tetragonal BiSeO (I4/mmm, no. 139), uniaxially strained by +2% along [001] | SCAN+rVV10 | ΔE vs. the undeformed cell 2.297 meV/atom | uniaxial stress (tension positive) 1.939 GPa
monoclinic Mg2SnPbS2Se2 (Cm, no. 8), uniaxially strained by +1% along [001] | r²SCAN | ΔE vs. the undeformed cell 0.394 meV/atom | uniaxial stress (tension positive) 0.559 GPa
trigonal GaAl3N2P2 (P3m1, no. 156), biaxially strained by +3% in the (0001) plane | vdW-DF2 | ΔE vs. the undeformed cell 17.48 meV/atom | average of the two in-plane principal stresses (tension taken as positive) 5.423 GPa
monoclinic In3AlNP3 (Cm, no. 8), sheared by +3.6% between the [001] and [010] axes | GFN1-xTB (tight binding) | ΔE vs. the undeformed cell 2.283 meV/atom | shear stress 0.922 GPa
laitakarite (Bi4Se3), uniaxially strained by -1.2% along [11-20] | r2SCAN+D3(BJ) | ΔE vs. the undeformed cell 0.777 meV/atom | uniaxial stress (tension positive) -0.639 GPa
Ge2Si (P3m1), -1.5% biaxial strain in the (0001) plane | Tersoff (force field) | ΔE vs. the undeformed cell 6.134 meV/atom | average of the two in-plane principal stresses (tension taken as positive) -3.079 GPa
tetragonal MnNi5Fe2 (I4/mmm, no. 139), biaxially strained by -3% in the (001) plane | MACE-MPA-0 (machine-learned potential) | ΔE vs. the undeformed cell 19.29 meV/atom | average of the two in-plane principal stresses (tension taken as positive) -9.451 GPa
rock salt MgSe (Fm-3m, no. 225), uniaxially strained by -1.2% along [001] | PBEsol | ΔE vs. the undeformed cell 1.310 meV/atom | uniaxial stress (tension positive) -1.450 GPa
monoclinic AuPS2 (Pm, no. 6), biaxially strained by +2% in the (100) plane | r2SCAN+D4 | ΔE vs. the undeformed cell 6.647 meV/atom | average of the two in-plane principal stresses (tension taken as positive) 2.341 GPa
orthorhombic Mg4ZnS2Se3 (Imm2, no. 44), biaxially strained by +1.5% in the (001) plane, cell otherwise fixed | r2SCAN+D4 | ΔE vs. the undeformed cell 4.003 meV/atom | average of the two in-plane principal stresses (tension taken as positive) 1.740 GPa
hexagonal MnS2 (P6_3mc, no. 186), biaxially strained by -3.6% in the (0001) plane | optPBE-vdW (remark: doubtful) | ΔE vs. the undeformed cell 15.92 meV/atom
zinc blende CdTe (F-43m, no. 216), sheared by +4.5% between the [001] and [110] axes | Stillinger-Weber (force field) | ΔE vs. the undeformed cell 3.854 meV/atom | shear stress 0.796 GPa
FeZn13 (C2/m), +1.2% biaxial strain in the (001) plane | PBEsol (remark: doubtful) | ΔE vs. the undeformed cell 2.286 meV/atom
cubic Au3VSe4 (P-43m, no. 215), biaxially strained by +0.75% in the (110) plane | r2SCAN+rVV10 | ΔE vs. the undeformed cell 0.498 meV/atom | average of the two in-plane principal stresses (tension taken as positive) 0.399 GPa
HfZrO4 (P-4m2), +1.2% biaxial strain in the (001) plane | rev-vdW-DF2 | ΔE vs. the undeformed cell 5.679 meV/atom | average of the two in-plane principal stresses (tension taken as positive) 6.577 GPa
hexagonal LiO (P63/mmc), -4.5% biaxial strain in the (10-10) plane | PBEsol | ΔE vs. the undeformed cell 22.14 meV/atom | average of the two in-plane principal stresses (tension taken as positive) -10.03 GPa
trigonal Si6GeC5 (P31m, no. 157), sheared by +3% between the [1-100] and [0001] axes | MACE-MPA-0 (machine-learned potential) | ΔE vs. the undeformed cell 2.727 meV/atom | shear stress 2.380 GPa
orthorhombic TiNiGe (Pnma, no. 62), biaxially strained by -1.5% in the (001) plane | HISS (remark: doubtful: the cell isn't fully relaxed) | ΔE vs. the undeformed cell 6.697 meV/atom | average of the two in-plane principal stresses (tension taken as positive) -5.508 GPa
monoclinic BaSrNb4O12 (P2/m, no. 10), biaxially strained by +1.2% in the (100) plane | PET-OMat-S (machine-learned potential) | ΔE vs. the undeformed cell 1.990 meV/atom | average of the two in-plane principal stresses (tension taken as positive) 1.858 GPa
Fe6Al3VSi2 (Cmmm), +1.6% uniaxial strain along [001], other dimensions held | PET-OMat-S (machine-learned potential) | ΔE vs. the undeformed cell 3.062 meV/atom | uniaxial stress (tension positive) 5.357 GPa
monoclinic YNbSe4 (C2/c, no. 15), biaxially strained by +2% in the (010) plane | PET-MAD-S 1.6 (machine-learned potential) | ΔE vs. the undeformed cell 7.369 meV/atom | average of the two in-plane principal stresses (tension taken as positive) 2.354 GPa
triclinic Ca2V2O7 (P-1, no. 2), uniaxially strained by -1.5% along [010] | r²SCAN | ΔE vs. the undeformed cell 1.036 meV/atom | uniaxial stress (tension positive) -1.743 GPa
ζ-Fe2N-type CV2, +2% [100] uniaxial strain, lateral dimensions fixed | PET-OMAD-S (machine-learned potential) | ΔE vs. the undeformed cell 4.781 meV/atom | uniaxial stress (tension positive) 7.058 GPa
tetragonal ordered Mg0.5Zn0.5O (P-4m2, no. 115), biaxially strained by -2% in the (001) plane | PBEsol | ΔE vs. the undeformed cell 3.205 meV/atom | average of the two in-plane principal stresses (tension taken as positive) -2.134 GPa
cubic MnAl (Pm-3m, no. 221), biaxially strained by +0.8% in the (001) plane | SevenNet-l3i5 (machine-learned potential) | ΔE vs. the undeformed cell 0.274 meV/atom | average of the two in-plane principal stresses (tension taken as positive) 0.442 GPa
orthorhombic VCoSi (Pnma, no. 62), sheared by +5.4% between the [100] and [010] axes | SevenNet-l3i5 (machine-learned potential) | ΔE vs. the undeformed cell 11.22 meV/atom | shear stress 5.508 GPa
monoclinic ordered Ti0.5Zr0.5O2 (C2/m, no. 12), uniaxially strained by +1.5% along [001] | rigid-ion Morse (force field) | ΔE vs. the undeformed cell 1.712 meV/atom | uniaxial stress (tension positive) 2.661 GPa
In4P3As (P3m1), +0.8% uniaxial strain along [0001] | r²SCAN | ΔE vs. the undeformed cell 0.606 meV/atom | uniaxial stress (tension positive) 0.918 GPa
trigonal HfZr2SiC4 (P3m1, no. 156), biaxially strained by +1.5% in the (11-20) plane, cell otherwise fixed | r²SCAN | ΔE vs. the undeformed cell 7.505 meV/atom | average of the two in-plane principal stresses (tension taken as positive) 5.259 GPa
wurtzite BeSe, sheared by +3% between the [1-100] and [11-20] axes | PET-OMat-S (machine-learned potential) | ΔE vs. the undeformed cell 2.656 meV/atom | shear stress 1.628 GPa
rhombohedral Sb4Se3 (R-3m, no. 166), uniaxially strained by +2% along [1-100] | rev-vdW-DF2 | ΔE vs. the undeformed cell 1.950 meV/atom | uniaxial stress (tension positive) 1.073 GPa
ilmenite-type ZnGeO3, sheared by +2.25% between the [0001] and [1-100] axes | SevenNet-0+D3(BJ) (machine-learned potential) | ΔE vs. the undeformed cell 0.317 meV/atom | shear stress 0.452 GPa